Simulation summary

orthorhombic Cs2CuNbSe4 (space group #70) | revPBE+D3 | unit cell volume 2098 Å³ | number of formula units Z 8
hexagonal Ir6GeSi2 (space group #174) | PBE | cell volume V 131.3 Å³ | number of formula units Z 1
hexagonal Ti4GaC2Se (space group #187) | HSEsol | unit cell volume (8 atoms) 104.4 Å³
trigonal Zn4S3Se (space group #156) | PET-OMAD-S (machine-learned potential) | unit cell volume 160.0 Å³ | number of atoms in the cell 8
orthorhombic La3Ti4O12 (space group #38) | PBE | unit cell volume (Z = 2) 478.8 Å³
Fe2KSe2 (space group I4/mmm) | PET-OMat-S (machine-learned potential) | unit cell volume (Z = 2) 208.8 Å³
trigonal YCuTe2 (space group #156) | r²SCAN+rVV10 | volume of the unit cell (Z = 1) 111.0 Å³ | volume per atom 27.74 Å³
Hg3S2Se (space group I-4m2) | PBEsol | volume of the unit cell 318.9 Å³ | number of formula units Z 2 | volume per atom 26.58 Å³
Na4BN2Cl (space group P4/mmm) | PBE | cell volume V 215.5 Å³ | number of formula units Z 1 | volume per atom 26.94 Å³
trigonal Mg63Zn8GeN48 (space group #143) | r²SCAN | unit cell volume 1489 Å³ | number of atoms in the cell 120 | volume per atom 12.41 Å³
orthorhombic Ca2Ir2O5 (space group #55) | r²SCAN | conventional cell volume 209.5 Å³ | number of formula units Z 2 | volume per atom 11.64 Å³
TlMg2OsO6 (space group P1) | HSE06 | unit cell volume (Z = 2) 237.2 Å³
tetragonal LaSF (space group #129) | PBEsol | unit cell volume (Z = 2) 110.7 Å³
tetragonal CaZnAl (space group #129) | PET-OMAD-S (machine-learned potential) | volume of the unit cell 132.3 Å³ | number of formula units Z 2 | volume per atom 22.05 Å³
RuPt6Ag3 (space group P3m1) | MACE-MPA-0 (machine-learned potential) | unit cell volume 160.4 Å³ | number of atoms in the cell 10
delta-YH2 | r²SCAN | unit cell volume 140.8 Å³ | number of atoms in the cell 12